Calculated properties

Q: What does r²SCAN+rVV10 give for the lithium tin lead bromide Li2SnPbBr6 (Pm)?
A: The volume of the unit cell (Z = 1) is 304.6 Å³.

Q: What does DFT-r2SCAN give for the scandium platinum germanide Sc3PtGe3 (C2/m)?
A: The unit cell volume (28 atoms) is 517.2 Å³ and the volume per atom is 18.47 Å³.

Task: estimate the DFT-PBEsol result for Na2YAgI2Br4 (P1).
Answer: volume of the unit cell (Z = 1) 325.5 Å³

Q: What does SevenNet-l3i5 (machine-learned potential) give for In2PAs (P3m1)?
A: The volume of the conventional unit cell (4 atoms) is 112.2 Å³.

Q: What does rVV10 give for ZnO (P4/mmm)?
A: The cell volume is 28.76 Å³ and the number of formula units Z is 1.

Task: estimate the DFT-PBEsol result for SnPbSe2 (P4/nmm).
Answer: unit cell volume 218.3 Å³, number of atoms in the cell 8 and volume per atom 27.29 Å³

Q: What does DFT-r2SCAN give for intermetallic NiPt4Cu3 (I4/mmm)?
A: The unit-cell volume (16 atoms) is 214.2 Å³.

Task: estimate the DFT-PBEsol result for FeIr3Sn4 (R3) (remark: not the ground state).
Answer: unit cell volume (hexagonal axes) 405.8 Å³, number of atoms in the cell 24 and volume per atom 16.91 Å³

Q: What does DFT-PBE give for intermetallic TiCu (R-3m)?
A: The unit cell volume (hexagonal axes, Z = 3) is 87.38 Å³ and the volume per atom is 14.56 Å³.

Q: What does DFT-PBEsol give for CaLiBi (P4/nmm)?
A: The cell volume is 154.7 Å³, the number of formula units Z is 2 and the volume per atom is 25.78 Å³.

Task: estimate the PET-OMat-S (machine-learned potential) result for the cobalt tungsten silicide Co5WSi4 (P4/mmm).
Answer: volume of the conventional unit cell 112.0 Å³ and number of atoms in the cell 10

Q: What does rev-vdW-DF2 give for W2V2Se3Te5 (P3m1)?
A: The cell volume V is 280.3 Å³ and the number of atoms in the cell is 12.